First-principles data

compound, symmetry, functional, result
S2Se2SnZr, No. 6, PBE+D3(BJ), volume of the unit cell (Z = 1) 143.2 Å³; volume per atom 23.87 Å³
B2F3Gd3O6, No. 15, r²SCAN, unit cell volume (Z = 4) 647.9 Å³; volume per atom 11.57 Å³
CGe2Sn, No. 160, rev-vdW-DF2, "unit-cell volume (hexagonal axes, Z = 3) 244.0 Å³"
O8Sn3Zn2, No. 12, r²SCAN, unit cell volume 321.3 Å³; number of atoms in the cell 26
InGa3Al3Sb7, R3m, GGA-PBEsol, "unit-cell volume (hexagonal axes, Z = 3) 1250 Å³"
Rh2YZn3, No. 191, BLYP, unit cell volume (6 atoms) 104.8 Å³
LiRhSbYb, No. 216, r²SCAN, volume of the conventional unit cell 288.8 Å³; number of formula units Z 4
CuGdP2Zn, No. 156, r²SCAN, volume of the unit cell (5 atoms) 89.70 Å³
stannite CuInS4Zn2, -, LDA, unit cell volume (Z = 2) 309.2 Å³; volume per atom 19.32 Å³
AlBNP, No. 156, GGA-PBEsol, volume of the unit cell (Z = 1) 45.74 Å³; volume per atom 11.43 Å³
Sc6Fe16Ga7Sb, I4/mmm, r²SCAN, cell volume 903.6 Å³; number of atoms in the cell 60
CdCsLiSe2, No. 119, HSE, volume of the conventional unit cell (Z = 2) 290.7 Å³
GeLiS, No. 166, HSE, cell volume (hexagonal axes) 363.1 Å³; number of formula units Z 6; volume per atom 20.17 Å³
MnNb3O6, No. 12, r2SCAN+U, unit cell volume 473.2 Å³; number of formula units Z 4; volume per atom 11.83 Å³
O5V2, No. 139, GGA-PBEsol, unit cell volume 212.3 Å³; number of formula units Z 2
rock salt CaSe, -, r²SCAN, cell volume V 210.0 Å³; number of atoms in the cell 8